Calculated properties

crystal & symmetry & theory & remark & result \\
\hline
In4Te2SeS & R3m & rVV10 & - & stiffness matrix element C44 10.65 GPa; VRH Poisson's ratio 0.292 \\
tetragonal PdO & P42/mmc & r²SCAN & - & stiffness matrix element C44 26.18 GPa; VRH Poisson's ratio 0.406; aggregate compressional wave velocity VP 5.316 km s⁻¹; S-wave velocity of the polycrystalline material 2.117 km s⁻¹; Debye temperature from elastic wave velocities 307.4 K \\
LiCu2SbS4 & I-42m & GGA-PBEsol & - & stiffness matrix element C44 28.99 GPa; maximum zone-centre vibrational frequency of the computational cell 394.5 cm⁻¹; excess enthalpy over a mechanical mixture of I-42m Cu3SbS4 and I-42m Li3SbS4 3.215 meV per atom; VRH Poisson's ratio 0.334; aggregate compressional wave velocity VP 4.652 km s⁻¹; S-wave velocity of the polycrystalline material 2.323 km s⁻¹ \\
B3 Nb1 & R-3m & PET-OMat-S (machine-learned potential) & - & stiffness matrix element C44 83.95 GPa; VRH Poisson's ratio 0.299; aggregate compressional wave velocity VP 8.452 km s⁻¹; S-wave velocity of the polycrystalline material 4.528 km s⁻¹; Debye temperature from elastic wave velocities 721.3 K \\
LiScNiSn & F-43m & rVV10 & - & stiffness matrix element C44 77.26 GPa; VRH Poisson's ratio 0.222; aggregate compressional wave velocity VP 5.367 km s⁻¹; S-wave velocity of the polycrystalline material 3.210 km s⁻¹; Debye temperature from elastic wave velocities 419.5 K \\
Ba2 O6 Sb1 Tl1 & I4/m & HSE06 & doubtful: the cell is unstable against strain in DFT & stiffness matrix element C44 24.98 GPa; VRH Poisson's ratio 0.368 \\
In3 Li1 Rh2 Y3 & P-62m & PET-OMAD-S (machine-learned potential) & - & stiffness matrix element C44 50.79 GPa; VRH Poisson's ratio 0.299; aggregate compressional wave velocity VP 4.135 km s⁻¹; S-wave velocity of the polycrystalline material 2.213 km s⁻¹; Debye temperature from elastic wave velocities 268.5 K \\
MgYAu2 & P4/mmm & MACE-MPA-0 (machine-learned potential) & - & stiffness matrix element C44 32.10 GPa; VRH Poisson's ratio 0.303; aggregate compressional wave velocity VP 3.164 km s⁻¹; S-wave velocity of the polycrystalline material 1.683 km s⁻¹; Debye temperature from elastic wave velocities 203.5 K \\